We ran r²SCAN on Y2AgHg intermetallic [Fm-3m] and found that its optical absorption per unit volume of a small spherical particle in water between 400 and 700 nm is 21 μm²/μm³ and its optical absorption per unit volume of a small spherical particle in water between 700 and 1350 nm is 9.7 μm²/μm³.

When a missing Mo atom (V_Mo) in Mg3MoN4 (magnesium molybdenum nitride) [Pmn2_1] is calculated with r2SCAN with HSE06 band edges (remark: further charges may be stable), the zero-phonon line for electron capture in charge state +2 is 2.25 eV, the lattice relaxation energy for electron capture by the +2 charge state is 0.78 eV, the average phonon energy ⟨ħω⟩ for electron trapping at a defect of charge +2 is 37 meV, the Huang–Rhys factor S (lower bound, electron capture, q = +2) is 20.9, the classical barrier for electron capture by multiphonon emission at a center of charge +2 is 0.69 eV and the E_em (radiative e⁻ capture, initial charge +2) is 1.47 eV.

When Al7PAs6 [R3m] is calculated with r2SCAN+rVV10 (remark: doubtful: it includes the strain energy of another functional's geometry), the E_form is -0.6 eV per atom.

When ScVFe4 intermetallic [F-43m] is calculated with r²SCAN, the calculated band gap is 0.0 eV.

When YCuSnSe3 (yttrium copper tin selenide) [P2_1/m] is calculated with r²SCAN, the hull distance is 57 meV atom⁻¹, the energy of cohesion is 4.20 eV per atom, the density ρ is 5.71 g cm⁻³ and the formation energy per atom including spin-orbit coupling is -1.056 eV per atom.

We ran r²SCAN on Mn2GaCr3Se8 [R-3m] and found that its density-of-states mass of conduction electrons is 0.28 m_0, its electron effective density of states (Nc) at 300 K is 3.8e+18 cm^-3, its CB1–CB2 separation within the CBM spin channel is 0.71 eV, its hole effective mass m_p* is 1.3 m_0, its density of states effective mass of holes is 2.4 m_0 and its effective density of states in the valence band at 300 K is 9.5e+19 cm^-3.

When Fe3Co3Ga2 [Pmmm] is calculated with r²SCAN, the logarithmic volume derivative of the magnetic moment is 0.76 and the bulk modulus is 171 GPa.

When the Be0.9Er0.1O1.05/Ge heterojunction is calculated with dielectric-dependent PBE0 (remark: a learned potential made the glass; this method failed its lab check; 4f levels left out), the calculated insulator bandgap E_g is 7.703 eV.

When MoTl2O2S2 [C2/c] is calculated with r²SCAN (remark: without LO-TO splitting), the highest optical phonon frequency at Γ is 861 cm-1.

When Fe2Se3 (iron selenide) [C2/m] is calculated with r²SCAN, the logarithmic volume derivative of the magnetic moment is 0.60 and the bulk modulus is 50.3 GPa.

We ran r²SCAN on Nb4N5 (niobium nitride) [I4/m] and found that its highest lattice vibrational frequency is 678 cm-1, its centroid of the phonon DOS is 374 cm-1, its Debye characteristic temperature from the first moment of the phonon spectrum is 717 K, its maximum phonon gap width Δω_max is 54 cm-1, its zero-point energy (ZPE) is 69.5 meV atom⁻¹ and its specific heat at constant volume at 298 K is 0.379 J/g·K.

When La6O8Se [R-3] is calculated with r²SCAN, the shear modulus μ is 42.9 GPa, the modulus of elasticity is 103 GPa, the transverse contraction ratio is 0.20, the density ρ is 6.30 g cm⁻³, the bulk modulus is 52.2 GPa and the universal elastic anisotropy index is 0.75.